First-principles data

Task: estimate the r²SCAN+rVV10 result for amorphous Al40Si30Y30 oxide (remark: a learned potential made the glass; this method failed its lab check; its conductivities tend to be low).
Answer: κ<sub>AF</sub>(600 K) 1.06 W/(m·K)

Task: estimate the r²SCAN result for Y<sub>Al</sub>–Be<sub>Al</sub> in AlN.
Answer: lowest energy found at a separation of 4.37 Å relative to the nearest-neighbor pair (charge state -1) 0.14 eV

Q: What does r²SCAN with HSE06 band edges give for H<sub>i</sub> in scheelite-type YVO<sub>4</sub>?
A: The ZPL position for hole capture by a center of charge 0 is 3.11 eV, the lattice relaxation energy for hole capture by the 0 charge state is 0.91 eV, the average phonon energy for hole capture in charge state 0 is 83 meV, the lower bound on the HR factor for hole capture at charge 0 is 10.9, the crossing-point barrier for nonradiative multiphonon hole capture by the center in charge state 0 is 1.34 eV and the emission maximum assuming radiative hole capture by a center of charge 0 is 2.21 eV.

Q: What does LDA give for antifluorite Mg<sub>2</sub>C?
A: The modulus of rigidity (Hill average) is 89.87 GPa, the Hill Young's modulus E<sub>H</sub> is 208.7 GPa, the elastic tensor component C<sub>11</sub> is 301.6 GPa, the elastic tensor component C<sub>12</sub> is 3.31 GPa, the elastic tensor component C<sub>44</sub> is 63.22 GPa and the VRH Poisson's ratio is 0.161.

Q: What does optB88-vdW give for NbSnSSe<sub>3</sub> [P3m1]?
A: The heat of formation is -0.5 eV atom⁻¹.

Q: What does mBJ give for ordered Sr<sub>0.5</sub>Ca<sub>0.5</sub>O [R-3m]?
A: The electron effective mass m* is 0.65 m₀.

Q: What does r²SCAN+U give for YCo<sub>3</sub>O<sub>6</sub> [C2/m]?
A: The hull distance is 20 meV atom⁻¹ and the crystallographic density D<sub>x</sub> is 5.57 g/cm3.

Q: What does r²SCAN give for FeGa<sub>2</sub>Se<sub>4</sub> [P-42m] (absolute temperature 300 K)?
A: The frequency at 50% cumulative lattice thermal conductivity is 43 cm-1 and the frequency at 90% cumulative lattice thermal conductivity is 91 cm-1.

Task: estimate the r²SCAN result for Cu5P [Cmmm].
Answer: phosphorus electric field gradient (V<sub>zz</sub>) 1.14 ×10²¹ V/m² and EFG asymmetry parameter η at the P site 0.41

Task: estimate the HSE06 result for Ag substituting for Cu in Cu2ZnSiSe4 [Pmn21] (1 in 8).
Answer: calculated widest gap in the density of states around E<sub>F</sub> 1.657 eV and calculated energy gap between occupied and unoccupied states 1.657 eV
Experimentally, undoped Cu2ZnSiSe4 (wurtz-stannite, Pmn21) has a band gap of 2.2 eV (indirect, E parallel to c, extrapolated to 0 K).

Q: What does r²SCAN give for La5RhAu2 [Pbam]?
A: The heat of formation is -0.7 eV atom⁻¹.

Task: estimate the r²SCAN+rVV10 result for Ti<sub>3</sub>IrTe<sub>8</sub> [R-3m].
Answer: calculated electronic band gap 0.0 eV

Q: What does r²SCAN give for ordered CdSiP<sub>0.5</sub>Sb<sub>0.5</sub>As [C2] (+2% uniaxial deformation along [010], cell otherwise fixed)?
A: The lowest ω<sub>opt</sub>(Γ) (< 0 if imaginary) is 51.24 cm-1.

Q: What does r²SCAN give for Ca<sub>3</sub>Al<sub>2</sub>Ge<sub>4</sub> [C2/m]?
A: The avg. Bader vol. (Ca) is 14.6 Å^3, the avg. Bader vol. (Al) is 10.8 Å^3 and the avg. Bader vol. (Ge) is 36.0 Å^3.

Task: estimate the r²SCAN+rVV10 result for Sr<sub>3</sub>P<sub>2</sub> [I-42d] (absolute temperature 600 K).
Answer: third- to second-order force ratio F<sub>3</sub>/F<sub>2</sub> in percent at classical thermal displacements 24, four-phonon scattering as a percentage of all scattering of heat-carrying phonons 12 and coherence contribution to lattice thermal conductivity in percent 40

Task: estimate the r²SCAN result for Sn<sub>2</sub>IF<sub>3</sub> (010) [Cmcm] (top layer half a plane of I, then 2 Sn, from the bulk band edges).
Answer: surface electron affinity χ 3.2 eV

Task: estimate the r²SCAN result for V<sub>Pd</sub><sup>0</sup> in ordered Pd<sub>2</sub>ZnSn<sub>0.5</sub>Ge<sub>0.5</sub> [P4/mmm] (supercell size: 32 atoms).
Answer: average outward breathing displacement of the defect's nearest neighbours -0.036 Å and displacement d<sub>max</sub> of the most displaced host atom 0.168 Å

Q: What does r²SCAN give for CaMg11Al [C2/m]?
A: The DOS at the Fermi level is 0.39 per eV per atom.

Task: estimate the r²SCAN result for LaZnAl [Imma].
Answer: unscreened free-electron (Drude) plasma energy 4.63 eV, lowest of the three principal unscreened plasma energies 4.33 eV, lowest plasmon frequency 12.78 eV, LSPR quality factor −ε′/ε″ (λ = 633 nm) 0.20, solar absorptance of an opaque sample 34 % and luminous transmittance T<sub>lum</sub> for a 10 nm thin film 17 %

Q: What does r²SCAN+D3(BJ) give for CuSiO3 [Pmma] (-2.4% biaxial strain in the (001) plane, other dimensions held) (remark: not the ground state)?
A: The magnetic moment per atom is 0.2 μB per atom.

Q: What does r²SCAN give for Rb<sub>2</sub>SnW<sub>3</sub>O<sub>12</sub> [C2]?
A: The ΔE(VB1–VB2) is 0.01 eV.

Q: What does HSE06 give for GdYV2O8 [I-4m2]?
A: The calculated smallest valence-to-conduction band separation at the same k-point is 4.47 eV.

Task: estimate the r²SCAN+U result for Li<sub>5</sub>Mn<sub>2</sub>CrO<sub>8</sub> [C2/m].
Answer: m<sub>h</sub>* (∥ b) 7.0 m₀ and effective mass of holes in the c direction 9.9 m₀

Q: What does r²SCAN give for NaVTe<sub>3</sub> [C222<sub>1</sub>]?
A: The lowest ω<sub>opt</sub>(Γ) (< 0 if imaginary) is -29.75 cm-1.